DFT results

- Sr₃SiO in Pnma, at 600 K: r2SCAN+rVV10 50% quantile of the κ_L-weighted phonon frequency distribution 65 1/cm, 90% quantile of the κ_L-weighted phonon frequency distribution 161 1/cm
- IrSbTe in P213, at 600 K: DFT (r2SCAN) 50% quantile of the κ_L-weighted phonon frequency distribution 65 1/cm, 90% quantile of the κ_L-weighted phonon frequency distribution 129 1/cm
- BeZn₃Te₄ in P4̄3m, at 600 K: r2SCAN+rVV10 50% quantile of the κ_L-weighted phonon frequency distribution 35 1/cm, 90% quantile of the κ_L-weighted phonon frequency distribution 79 1/cm
- Na4PbGe2S6 in C2, at 300 K: DFT (r2SCAN) 50% quantile of the κ_L-weighted phonon frequency distribution 33 1/cm, 90% quantile of the κ_L-weighted phonon frequency distribution 156 1/cm
- orthorhombic TiEu₂O₅, at 600 K: DFT (r2SCAN) 50% quantile of the κ_L-weighted phonon frequency distribution 50 1/cm, 90% quantile of the κ_L-weighted phonon frequency distribution 184 1/cm
- Nb₃Si in I4̄, at 600 K: DFT (r2SCAN) 50% quantile of the κ_L-weighted phonon frequency distribution 58 1/cm, 90% quantile of the κ_L-weighted phonon frequency distribution 132 1/cm
- In₂CuPSe₂ in I4̄m2, at 300 K: r2SCAN+rVV10 50% quantile of the κ_L-weighted phonon frequency distribution 29 1/cm, 90% quantile of the κ_L-weighted phonon frequency distribution 74 1/cm
- Y₂GeTe₄ in C2/m, at 300 K: r2SCAN+rVV10 50% quantile of the κ_L-weighted phonon frequency distribution 29 1/cm, 90% quantile of the κ_L-weighted phonon frequency distribution 109 1/cm
- zircon VTbO₄, at 300 K: DFT (r2SCAN) 50% quantile of the κ_L-weighted phonon frequency distribution 64 1/cm, 90% quantile of the κ_L-weighted phonon frequency distribution 163 1/cm
- SnNiO₃ in R3̄, at 600 K: r2SCAN+U 50% quantile of the κ_L-weighted phonon frequency distribution 66 1/cm, 90% quantile of the κ_L-weighted phonon frequency distribution 201 1/cm
- NiGeF₆ in R3̄, at 300 K: r2SCAN+U 50% quantile of the κ_L-weighted phonon frequency distribution 70 1/cm, 90% quantile of the κ_L-weighted phonon frequency distribution 154 1/cm
- WTaCa₂N₅ in Cmc2₁, at 600 K: DFT (r2SCAN) 50% quantile of the κ_L-weighted phonon frequency distribution 76 1/cm, 90% quantile of the κ_L-weighted phonon frequency distribution 259 1/cm
- CuAl2-type NiTa₂ in I4/mcm, at 300 K: DFT (r2SCAN) 50% quantile of the κ_L-weighted phonon frequency distribution 74 1/cm, 90% quantile of the κ_L-weighted phonon frequency distribution 198 1/cm
- VYOSe₂ in C2/m, at 300 K: DFT (r2SCAN) 50% quantile of the κ_L-weighted phonon frequency distribution 59 1/cm, 90% quantile of the κ_L-weighted phonon frequency distribution 152 1/cm
- AgYSrTe₂S in Cmcm, at 600 K: r2SCAN+rVV10 50% quantile of the κ_L-weighted phonon frequency distribution 35 1/cm, 90% quantile of the κ_L-weighted phonon frequency distribution 102 1/cm
- Sr2GdSbO6 in P21/c, at 300 K: DFT (r2SCAN) 50% quantile of the κ_L-weighted phonon frequency distribution 56 1/cm, 90% quantile of the κ_L-weighted phonon frequency distribution 168 1/cm
- Cr4SnSe8 in F-43m, at 600 K: DFT (r2SCAN) 50% quantile of the κ_L-weighted phonon frequency distribution 38 1/cm, 90% quantile of the κ_L-weighted phonon frequency distribution 78 1/cm
- ordered Ba₀.₅Sr₀.₂₅Ca₀.₂₅Te in P2/m, at 300 K: r2SCAN+rVV10 50% quantile of the κ_L-weighted phonon frequency distribution 43 1/cm, 90% quantile of the κ_L-weighted phonon frequency distribution 85 1/cm
- Ga₂O₅P in P1̄, at 600 K: DFT (r2SCAN) 50% quantile of the κ_L-weighted phonon frequency distribution 98 1/cm, 90% quantile of the κ_L-weighted phonon frequency distribution 546 1/cm
- FeNdO₃ in Pnma, at 600 K: r2SCAN+U 50% quantile of the κ_L-weighted phonon frequency distribution 63 1/cm, 90% quantile of the κ_L-weighted phonon frequency distribution 253 1/cm
- Cu2CoSnS4 in I-42m, at 600 K: DFT (r2SCAN) 50% quantile of the κ_L-weighted phonon frequency distribution 42 1/cm, 90% quantile of the κ_L-weighted phonon frequency distribution 76 1/cm
- WSe2 in P-6m2, at 300 K: r2SCAN+rVV10 50% quantile of the κ_L-weighted phonon frequency distribution 69 1/cm, 90% quantile of the κ_L-weighted phonon frequency distribution 107 1/cm
- K4MgBr6 in R-3c, at 300 K: r2SCAN+rVV10 50% quantile of the κ_L-weighted phonon frequency distribution 27 1/cm, 90% quantile of the κ_L-weighted phonon frequency distribution 79 1/cm
- AlKF₄ in P2₁/m, at 300 K: DFT (r2SCAN) 50% quantile of the κ_L-weighted phonon frequency distribution 116 1/cm, 90% quantile of the κ_L-weighted phonon frequency distribution 483 1/cm